Computed values

We ran optPBE-vdW on cubic CdO2 (space group Pa-3) and found that its volume of the conventional unit cell is 158.2 Å³ and its number of atoms in the cell is 12.
When Zr3FeB4 (space group Pmmm, orthorhombic) is calculated with DFT (PBE), the cell volume is 94.64 Å³ and the number of atoms in the cell is 8.
We ran r²SCAN+rVV10 on NaSi (space group P42/nmc, tetragonal) and found that its volume of the conventional unit cell is 372.0 Å³ and its number of atoms in the cell is 16.
We ran r2SCAN meta-GGA on Sc4Sb3S (space group Cmmm, orthorhombic) and found that its unit cell volume (16 atoms) is 376.3 Å³.